{"compound": "Cs3Ca2Cl7", "space_group": "I4/mmm", "method": "r2SCAN meta-GGA", "bulk modulus [GPa]": 22}
{"compound": "NNi2Ti6", "space_group": "No. 12", "method": "r2SCAN meta-GGA", "bulk modulus [GPa]": 156}
{"compound": "In2NiPd9", "space_group": "No. 123", "method": "r2SCAN meta-GGA", "bulk modulus [GPa]": 168}
{"compound": "B4TiV", "space_group": "No. 191", "method": "r2SCAN meta-GGA", "bulk modulus [GPa]": 277}
{"compound": "TiMo6Ga", "space_group": "Amm2", "method": "PET-OMat-S (machine-learned potential)", "bulk modulus [GPa]": 200}
{"compound": "Ge4Li9", "space_group": "No. 63", "method": "r2SCAN meta-GGA", "bulk modulus [GPa]": 36}
{"compound": "Au3CsS2", "space_group": "No. 164", "method": "r2SCAN+rVV10", "bulk modulus [GPa]": 18}
{"compound": "MnN2Se2", "space_group": "C2/m", "method": "r2SCAN+rVV10", "bulk modulus [GPa]": 17}
{"compound": "Ba3Cs2Cu2S10Sb2", "space_group": "No. 12", "method": "r2SCAN+rVV10", "bulk modulus [GPa]": 36}
{"compound": "Na4GeO4", "space_group": "P-1", "method": "r2SCAN meta-GGA", "bulk modulus [GPa]": 60}
{"compound": "Mn2O4W", "space_group": "No. 227", "method": "r2SCAN+U", "bulk modulus [GPa]": 159}
{"compound": "AlBa4Ge3", "space_group": "No. 25", "method": "r2SCAN meta-GGA", "bulk modulus [GPa]": 30}
{"compound": "CeK2Se4Y", "space_group": "No. 10", "method": "r2SCAN+rVV10", "bulk modulus [GPa]": 39}
{"compound": "palmierite-type Ba3Nb2O8", "space_group": "No. 166", "method": "r2SCAN meta-GGA", "bulk modulus [GPa]": 74}
{"compound": "AsSiY2", "space_group": "No. 63", "method": "r2SCAN meta-GGA", "bulk modulus [GPa]": 84}
{"compound": "Ni6TaZr", "space_group": "No. 187", "method": "r2SCAN meta-GGA", "bulk modulus [GPa]": 217}
{"compound": "Mg2CuIn", "space_group": "P63/mmc", "method": "r2SCAN meta-GGA", "bulk modulus [GPa]": 62}
{"compound": "La2Rh2Sn3", "space_group": "No. 12", "method": "r2SCAN meta-GGA", "bulk modulus [GPa]": 90}
{"compound": "HfTi3Pd2", "space_group": "P4mm", "method": "r2SCAN meta-GGA", "bulk modulus [GPa]": 149}
{"compound": "AgMnZn6", "space_group": "No. 123", "method": "r2SCAN meta-GGA", "bulk modulus [GPa]": 98}
{"compound": "Co3Fe4", "space_group": "No. 166", "method": "r2SCAN meta-GGA", "bulk modulus [GPa]": 196}
{"compound": "In6Pd5", "space_group": "No. 71", "method": "r2SCAN meta-GGA", "bulk modulus [GPa]": 116}
{"compound": "scandium aluminate", "space_group": "No. 11", "method": "r2SCAN meta-GGA", "bulk modulus [GPa]": 160, "expt.": "ScAlO3 (orthorhombic perovskite, Pnma): bulk modulus 218 GPa (298 K)"}
{"compound": "GeK2Te4", "space_group": "No. 14", "method": "r2SCAN+rVV10", "bulk modulus [GPa]": 15}